Computed values

formula & symmetry & case & method & isotropic average of the lattice thermal conductivity tensor at room temperature (Boltzmann transport, r2SCAN meta-GGA) [W/(m K)] & lattice contribution to the thermal conductivity along the least conducting axis at room temperature, calculated by solving the BTE with the r²SCAN functional [W/(m K)] & anisotropy factor κ_lat(max)/κ_lat(min) at room temperature from the BTE with the r2SCAN meta-GGA & r2SCAN Boltzmann-equation mean phonon linewidth relative to frequency at room temperature [%] & fraction of the phonon thermal conductivity carried by interband tunneling at room temperature (r2SCAN BTE) [%] & average lattice thermal conductivity at room temperature for a grain size of 20 nm (r2SCAN) [W/(m K)] \\
\hline
Mg3TeSe2 & Cmc21 & temperature: 300, grain: 20 & Boltzmann equation in r2SCAN & 9.59 & 8.56 & 1.31 & 0.77 & 1.05 & 2.47 \\